- Zr2NbZn [P4/mmm]: r2SCAN imaginary part of the dielectric constant due to interband transitions at 0.5 eV 62, imaginary part of the dielectric constant due to interband transitions at 0.75 eV 54, imaginary part of the dielectric constant due to interband transitions at 1 eV 39, imaginary part of the dielectric constant due to interband transitions at 1.25 eV 28, imaginary part of the dielectric constant due to interband transitions at 1.5 eV 18, imaginary part of the dielectric constant due to interband transitions at 2 eV 18
- Y6Ni2Ir [Immm]: r2SCAN imaginary part of the dielectric constant due to interband transitions at 0.5 eV 72, imaginary part of the dielectric constant due to interband transitions at 0.75 eV 42, imaginary part of the dielectric constant due to interband transitions at 1 eV 25, imaginary part of the dielectric constant due to interband transitions at 1.25 eV 23, imaginary part of the dielectric constant due to interband transitions at 1.5 eV 25, imaginary part of the dielectric constant due to interband transitions at 2 eV 22
- Ba4SrGa5Sn [P-6m2]: r2SCAN imaginary part of the dielectric constant due to interband transitions at 3 eV 15, imaginary part of the dielectric constant due to interband transitions at 5 eV 4.5
- 3R-niobium(IV) selenide [R3m]: r2SCAN+rVV10 imaginary part of the dielectric constant due to interband transitions at 3 eV 9.2, imaginary part of the dielectric constant due to interband transitions at 5 eV 13
- Mg6PdAg5 [P2/m]: r2SCAN imaginary part of the dielectric constant due to interband transitions at 0.5 eV 29, imaginary part of the dielectric constant due to interband transitions at 0.75 eV 23, imaginary part of the dielectric constant due to interband transitions at 1 eV 7.6, imaginary part of the dielectric constant due to interband transitions at 1.25 eV 4.5, imaginary part of the dielectric constant due to interband transitions at 1.5 eV 5.0, imaginary part of the dielectric constant due to interband transitions at 2 eV 10
- MgZr2In3 [Cmmm]: r2SCAN imaginary part of the dielectric constant due to interband transitions at 3 eV 17, imaginary part of the dielectric constant due to interband transitions at 5 eV 9.9
- Ca3Pd2Ge7 [Cmmm]: r2SCAN imaginary part of the dielectric constant due to interband transitions at 3 eV 12, imaginary part of the dielectric constant due to interband transitions at 5 eV 6.3
- La5CuAg4 [P4/mmm]: r2SCAN imaginary part of the dielectric constant due to interband transitions at 3 eV 7.3, imaginary part of the dielectric constant due to interband transitions at 5 eV 5.1
- LaNi3Si2 [P6_3/mmc]: r2SCAN imaginary part of the dielectric constant due to interband transitions at 3 eV 9.2, imaginary part of the dielectric constant due to interband transitions at 5 eV 9.1
- CuAuBi [P-3m1]: r2SCAN+rVV10 imaginary part of the dielectric constant due to interband transitions at 3 eV 10, imaginary part of the dielectric constant due to interband transitions at 5 eV 4.5
- Sr2Pd3Sn4Bi [P-4m2]: r2SCAN imaginary part of the dielectric constant due to interband transitions at 0.5 eV 72, imaginary part of the dielectric constant due to interband transitions at 0.75 eV 52, imaginary part of the dielectric constant due to interband transitions at 1 eV 38, imaginary part of the dielectric constant due to interband transitions at 1.25 eV 25, imaginary part of the dielectric constant due to interband transitions at 1.5 eV 23, imaginary part of the dielectric constant due to interband transitions at 2 eV 14
- Sc5MgCo4 [P4/mmm]: r2SCAN imaginary part of the dielectric constant due to interband transitions at 3 eV 15, imaginary part of the dielectric constant due to interband transitions at 5 eV 9.0
- PdSi2P3 [Imm2]: r2SCAN imaginary part of the dielectric constant due to interband transitions at 3 eV 21, imaginary part of the dielectric constant due to interband transitions at 5 eV 9.5
- Sr2Zn12Al5 [R-3m]: r2SCAN imaginary part of the dielectric constant due to interband transitions at 3 eV 15, imaginary part of the dielectric constant due to interband transitions at 5 eV 3.3
- dihafnium sulfide [P-3m1]: r2SCAN imaginary part of the dielectric constant due to interband transitions at 0.5 eV 20, imaginary part of the dielectric constant due to interband transitions at 0.75 eV 22, imaginary part of the dielectric constant due to interband transitions at 1 eV 22, imaginary part of the dielectric constant due to interband transitions at 1.25 eV 22, imaginary part of the dielectric constant due to interband transitions at 1.5 eV 21, imaginary part of the dielectric constant due to interband transitions at 2 eV 17
- chromium(II) hydride [I4/mmm]: r2SCAN imaginary part of the dielectric constant due to interband transitions at 0.5 eV 21, imaginary part of the dielectric constant due to interband transitions at 0.75 eV 23, imaginary part of the dielectric constant due to interband transitions at 1 eV 17, imaginary part of the dielectric constant due to interband transitions at 1.25 eV 17, imaginary part of the dielectric constant due to interband transitions at 1.5 eV 17, imaginary part of the dielectric constant due to interband transitions at 2 eV 16
- Ca2PdSi2 [C2/m]: r2SCAN imaginary part of the dielectric constant due to interband transitions at 0.5 eV 40, imaginary part of the dielectric constant due to interband transitions at 0.75 eV 20, imaginary part of the dielectric constant due to interband transitions at 1 eV 13, imaginary part of the dielectric constant due to interband transitions at 1.25 eV 11, imaginary part of the dielectric constant due to interband transitions at 1.5 eV 12, imaginary part of the dielectric constant due to interband transitions at 2 eV 11
- LaRuRh2B [P4/mmm]: r2SCAN imaginary part of the dielectric constant due to interband transitions at 3 eV 16, imaginary part of the dielectric constant due to interband transitions at 5 eV 13
- NdAg2Ge2 [I4/mmm]: r2SCAN imaginary part of the dielectric constant due to interband transitions at 3 eV 12, imaginary part of the dielectric constant due to interband transitions at 5 eV 9.4
- ordered SrPd2Sn0.5Ge1.5 [P-4m2]: r2SCAN imaginary part of the dielectric constant due to interband transitions at 0.5 eV 48, imaginary part of the dielectric constant due to interband transitions at 0.75 eV 54, imaginary part of the dielectric constant due to interband transitions at 1 eV 41, imaginary part of the dielectric constant due to interband transitions at 1.25 eV 28, imaginary part of the dielectric constant due to interband transitions at 1.5 eV 19, imaginary part of the dielectric constant due to interband transitions at 2 eV 9.9
- Sc5TeSe5 [C2/m]: r2SCAN imaginary part of the dielectric constant due to interband transitions at 3 eV 5.7, imaginary part of the dielectric constant due to interband transitions at 5 eV 8.5
- Pt8Sn [I4/mmm]: r2SCAN imaginary part of the dielectric constant due to interband transitions at 3 eV 13, imaginary part of the dielectric constant due to interband transitions at 5 eV 6.0
- TiIr2Cu [P4/mmm]: r2SCAN imaginary part of the dielectric constant due to interband transitions at 0.5 eV 41, imaginary part of the dielectric constant due to interband transitions at 0.75 eV 32, imaginary part of the dielectric constant due to interband transitions at 1 eV 27, imaginary part of the dielectric constant due to interband transitions at 1.25 eV 36, imaginary part of the dielectric constant due to interband transitions at 1.5 eV 43, imaginary part of the dielectric constant due to interband transitions at 2 eV 44
- UAu2In [Fm-3m]: r2SCAN imaginary part of the dielectric constant due to interband transitions at 3 eV 9.3, imaginary part of the dielectric constant due to interband transitions at 5 eV 7.6
- BiInSe2 [R-3m]: r2SCAN+rVV10 imaginary part of the dielectric constant due to interband transitions at 0.5 eV 20, imaginary part of the dielectric constant due to interband transitions at 0.75 eV 20, imaginary part of the dielectric constant due to interband transitions at 1 eV 25, imaginary part of the dielectric constant due to interband transitions at 1.25 eV 30, imaginary part of the dielectric constant due to interband transitions at 1.5 eV 41, imaginary part of the dielectric constant due to interband transitions at 2 eV 45
- NbV3C2P2 [P3m1]: r2SCAN imaginary part of the dielectric constant due to interband transitions at 0.5 eV 50, imaginary part of the dielectric constant due to interband transitions at 0.75 eV 38, imaginary part of the dielectric constant due to interband transitions at 1 eV 43, imaginary part of the dielectric constant due to interband transitions at 1.25 eV 34, imaginary part of the dielectric constant due to interband transitions at 1.5 eV 28, imaginary part of the dielectric constant due to interband transitions at 2 eV 19
- Rh3In2S2 [R-3m]: r2SCAN imaginary part of the dielectric constant due to interband transitions at 0.5 eV 13, imaginary part of the dielectric constant due to interband transitions at 0.75 eV 10, imaginary part of the dielectric constant due to interband transitions at 1 eV 22, imaginary part of the dielectric constant due to interband transitions at 1.25 eV 26, imaginary part of the dielectric constant due to interband transitions at 1.5 eV 20, imaginary part of the dielectric constant due to interband transitions at 2 eV 16
- MgCoPd6 [P4/mmm]: r2SCAN imaginary part of the dielectric constant due to interband transitions at 0.5 eV 65, imaginary part of the dielectric constant due to interband transitions at 0.75 eV 50, imaginary part of the dielectric constant due to interband transitions at 1 eV 42, imaginary part of the dielectric constant due to interband transitions at 1.25 eV 39, imaginary part of the dielectric constant due to interband transitions at 1.5 eV 27, imaginary part of the dielectric constant due to interband transitions at 2 eV 19
- SrMnSb2 [P4/nmm]: r2SCAN+rVV10 imaginary part of the dielectric constant due to interband transitions at 0.5 eV 2.5, imaginary part of the dielectric constant due to interband transitions at 0.75 eV 13, imaginary part of the dielectric constant due to interband transitions at 1 eV 7.4, imaginary part of the dielectric constant due to interband transitions at 1.25 eV 5.9, imaginary part of the dielectric constant due to interband transitions at 1.5 eV 5.8, imaginary part of the dielectric constant due to interband transitions at 2 eV 7.2
- VSiTe [P4/nmm]: r2SCAN+rVV10 imaginary part of the dielectric constant due to interband transitions at 0.5 eV 19, imaginary part of the dielectric constant due to interband transitions at 0.75 eV 8.8, imaginary part of the dielectric constant due to interband transitions at 1 eV 8.8, imaginary part of the dielectric constant due to interband transitions at 1.25 eV 14, imaginary part of the dielectric constant due to interband transitions at 1.5 eV 18, imaginary part of the dielectric constant due to interband transitions at 2 eV 15
- LaPdPt2 [R-3m]: r2SCAN imaginary part of the dielectric constant due to interband transitions at 3 eV 16, imaginary part of the dielectric constant due to interband transitions at 5 eV 8.2
- CaHfNi2 [P4/mmm]: r2SCAN imaginary part of the dielectric constant due to interband transitions at 0.5 eV 45, imaginary part of the dielectric constant due to interband transitions at 0.75 eV 51, imaginary part of the dielectric constant due to interband transitions at 1 eV 41, imaginary part of the dielectric constant due to interband transitions at 1.25 eV 21, imaginary part of the dielectric constant due to interband transitions at 1.5 eV 13, imaginary part of the dielectric constant due to interband transitions at 2 eV 13